DFT results

Na2B4O7 (space group P312); PBE; unit cell volume (Z = 1): 126.5 Å³
NiNbB2 (space group Pnma); PBE; cell volume (Z = 4): 155.7 Å³
Zr3Al4O12 (space group R-3); PBEsol; cell volume (hexagonal axes): 597.0 Å³; number of atoms in the cell: 57; volume per atom: 10.47 Å³
InCuAg2S4 (space group I-4); PBEsol; cell volume V (16 atoms): 341.1 Å³; volume per atom: 21.32 Å³
AuI (space group P42/ncm); PBE+D3(BJ); volume of the conventional unit cell: 251.2 Å³; number of formula units Z: 4
SnNiHf half-Heusler; PBE; unit cell volume: 228.7 Å³; number of atoms in the cell: 12
PtBaTeS6 (space group P312); PBEsol; cell volume (9 atoms): 232.6 Å³; volume per atom: 25.85 Å³
SnTaS3Se (space group P3m1); PBE+D3(BJ); conventional cell volume (6 atoms): 124.2 Å³
half-Heusler RuTiSb; PBEsol; conventional cell volume: 225.3 Å³; number of formula units Z: 4
Zn5S3Se2 (space group R3m); PBEsol; unit cell volume (hexagonal axes): 613.2 Å³; number of formula units Z: 3
Sn3ZnPt3Mg2 (space group I-4m2); r²SCAN+rVV10; volume of the conventional unit cell (Z = 2): 362.2 Å³
CdH2F4 (space group Fddd); r²SCAN; volume of the conventional unit cell: 572.3 Å³; number of formula units Z: 8
Sb2B3P4As (space group R3m); PET-MAD-S 1.6 (machine-learned potential); volume of the unit cell (hexagonal axes, Z = 3): 547.7 Å³
Ba2AgZn4Si3 (space group P-4m2); r²SCAN; volume of the unit cell: 210.0 Å³; number of formula units Z: 1; volume per atom: 21.00 Å³
Ni3CoLaB4 (space group P-1); PBE; volume of the conventional unit cell: 198.0 Å³; number of formula units Z: 2
Fe3GeTe2 (space group P63/mmc); r²SCAN; cell volume V (Z = 2): 243.2 Å³